Compound & Symmetry & Functional & Result \\
\hline
tetragonal LaCuAlSi$_2$ & I$\bar{4}$m2 & r2SCAN+SOC & cell volume V (Z = 2) 181.4 Å³ \\
orthorhombic CoPt$_2$Al$_2$ & Imm2 & MACE-MPA-0 (machine-learned potential) & cell volume V 140.5 Å³; number of formula units Z 2 \\
tetragonal Sn$_2$Si$_3$C$_2$Ge$_3$ & I$\bar{4}$m2 & PBEsol & cell volume V 371.4 Å³; number of formula units Z 2 \\
tetragonal In$_3$GaAs$_3$P & P4/mmm & PBEsol & cell volume V 169.0 Å³; number of formula units Z 1 \\
cubic FeCo$_2$Ga & Fm$\bar{3}$m & PBEsol & cell volume V (Z = 4) 179.1 Å³ \\
LaGa2Si2 & P-3m1 & r2SCAN & cell volume V 109.0 Å³; number of atoms in the cell 5; volume per atom 21.81 Å³ \\
monoclinic TiPtSe$_4$ & C2/m & PBE+D3(BJ) & cell volume V 249.5 Å³; number of atoms in the cell 12 \\
orthorhombic KCO$_2$H & Cmcm & MACE-MPA-0+D3(BJ) (machine-learned potential) & cell volume V (Z = 4) 288.6 Å³ \\
monoclinic LaSi$_2$ & C2/m & r2SCAN & cell volume V (12 atoms) 271.2 Å³; volume per atom 22.60 Å³ \\
cubic Be$_3$HgTe$_4$ & P$\bar{4}$3m & HSE06 & cell volume V (8 atoms) 202.5 Å³; volume per atom 25.32 Å³ \\
tetragonal VFePt$_2$ & P4/mmm & r2SCAN & cell volume V (4 atoms) 56.52 Å³ \\
SrPbHf2O6 & P4/mmm & r2SCAN & cell volume V 139.0 Å³; number of formula units Z 1 \\
tetragonal Zr$_5$GeN$_8$ & I$\bar{4}$ & r2SCAN & cell volume V (28 atoms) 317.7 Å³ \\
trigonal InSiTe$_3$ & P$\bar{3}$1m & LDA & cell volume V (Z = 2) 294.3 Å³ \\
tetragonal K$_2$ThCl$_6$ & I4/mmm & r2SCAN & cell volume V 1230 Å³; number of atoms in the cell 36 \\
orthorhombic TaWCN & Pmm2 & PBEsol & cell volume V (4 atoms) 42.02 Å³ \\
orthorhombic Cd$_2$SSe & I2$_1$2$_1$2$_1$ & Stillinger-Weber (force field) & cell volume V 839.3 Å³; number of formula units Z 8 \\
monoclinic Y$_2$Ge$_2$O$_7$ & C2/m & r2SCAN+D3(BJ) & cell volume V (Z = 2) 307.7 Å³ \\
trigonal WNb$_2$ & P$\bar{3}$m1 & PBE & cell volume V (Z = 1) 51.79 Å³ \\
trigonal Ba$_2$SrS$_3$ & P$\bar{3}$m1 & rev-vdW-DF2 & cell volume V (6 atoms) 188.5 Å³; volume per atom 31.41 Å³ \\
orthorhombic BaSi$_3$P$_4$S & I2$_1$2$_1$2$_1$ & r2SCAN+rVV10 & cell volume V 766.4 Å³; number of formula units Z 4 \\
rhombohedral Pd$_2$Te$_3$ & R$\bar{3}$ & r2SCAN & cell volume V (hexagonal axes, Z = 6) 736.8 Å³ \\
In4Se3S & P21 & PBEsol+D3 & cell volume V (16 atoms) 394.1 Å³ \\
cubic Zr$_3$WN$_6$ & I2$_1$3 & r2SCAN & cell volume V (Z = 8) 1001 Å³; volume per atom 12.51 Å³ \\